We ran DFT (LDA) on GeH [R-3m] (remark: doubtful: it relaxed to a cell whose proportions differ from the given one's by over 8%) and found that its volume of the conventional unit cell (hexagonal axes) is 169.6 Å³ and its number of atoms in the cell is 12.
When CdPbSe₂ [P4/mmm] is calculated with PW91, the conventional cell volume (4 atoms) is 107.6 Å³ and the volume per atom is 26.90 Å³.
We ran PET-OMat-S (machine-learned potential) on ferrous sulfide [I4̄m2] and found that its volume of the conventional unit cell is 64.85 Å³ and its number of formula units Z is 2.
When KNaMg₂Sn₄O₁₀F₂ [C2/m] is calculated with r2SCAN+rVV10, the conventional cell volume is 615.0 Å³, the number of formula units Z is 2 and the volume per atom is 15.37 Å³.
When K₂BiTeO₆ [Fm3̄m] is calculated with DFT-r2SCAN, the unit-cell volume (40 atoms) is 560.4 Å³.
When SrPd₄Si₄ [I4/m] is calculated with PET-OMat-S (machine-learned potential), the cell volume V is 327.0 Å³, the number of formula units Z is 2 and the volume per atom is 18.17 Å³.
We ran SCAN+rVV10 on TiVW [I4mm] and found that its cell volume V is 90.19 Å³ and its number of atoms in the cell is 6.
We ran r2SCAN+U on double perovskite Ca₂FeWO₆ and found that its unit cell volume is 236.0 Å³, its number of formula units Z is 2 and its volume per atom is 11.80 Å³.
We ran HSE06+D3 on Hf₄SnSSe₉ [Cm] and found that its unit cell volume (Z = 2) is 768.2 Å³ and its volume per atom is 25.61 Å³.
When Ca2IrH6 [Fm-3m] is calculated with DFT-HSE06, the unit cell volume is 379.4 Å³, the number of formula units Z is 4 and the volume per atom is 10.54 Å³.
When Co2Ni3Cu [P4/mmm] is calculated with DFT-r2SCAN, the unit-cell volume is 64.25 Å³ and the number of formula units Z is 1.
When W2FePt9 [P4/mmm] is calculated with r2SCAN-L (remark: doubtful), the cell volume is 185.5 Å³ and the number of formula units Z is 1.
We ran r2SCAN+U on BaSrMn₂O₆ [P6₃/mmc] and found that its cell volume V is 245.0 Å³ and its number of formula units Z is 2.
When pentaniobium trisilicide [I4/mcm] is calculated with DFT-r2SCAN, the volume of the conventional unit cell (32 atoms) is 515.5 Å³ and the volume per atom is 16.11 Å³.
We ran DFT-PBEsol on AlB₃N₄ [P4̄3m] and found that its cell volume is 55.71 Å³, its number of atoms in the cell is 8 and its volume per atom is 6.964 Å³.
We ran MACE-MPA-0 (machine-learned potential) on Ti₅NiBSi₂ [Amm2] and found that its volume of the conventional unit cell is 249.2 Å³ and its number of formula units Z is 2.
We ran DFT-r2SCAN on AlSc₂InN₄ [P2/m] and found that its unit cell volume is 88.19 Å³ and its number of formula units Z is 1.
We ran rVV10 on T′-neodymium cuprate [I4/mmm] and found that its volume of the unit cell is 197.8 Å³ and its number of formula units Z is 2.
When HfTi₂Ni₄Sb₄ [I4̄2m] is calculated with DFT-r2SCAN, the cell volume is 413.6 Å³, the number of atoms in the cell is 22 and the volume per atom is 18.80 Å³.
When CsCo₂Cl₇ [P2₁/m] is calculated with r2SCAN+U+rVV10, the unit cell volume is 501.0 Å³ and the number of formula units Z is 2.
We ran DFT-r2SCAN on PtCo₅Al₆ [Cmmm] and found that its volume of the conventional unit cell is 285.8 Å³, its number of formula units Z is 2 and its volume per atom is 11.91 Å³.
When FeCo2Ni [P4/mmm] is calculated with DFT-r2SCAN, the cell volume is 43.80 Å³ and the number of formula units Z is 1.
We ran DFT-PBEsol on VRuCoIn [P4mm] and found that its unit cell volume is 55.86 Å³ and its number of formula units Z is 1.
We ran vdW-DF3-opt1 on BaCuGa [P6̄m2] and found that its unit cell volume is 76.33 Å³ and its number of atoms in the cell is 3.